Calculated properties

Calculations on FeCo7 (Im-3m) with r²SCAN yield a largest atomic moment of 3.00 μB, a magnetisation of 2.15 T, a size of the spin polarisation at Fermi level of 69 % and a lead of parallel spins over the best other order of 187 meV per magnetic atom.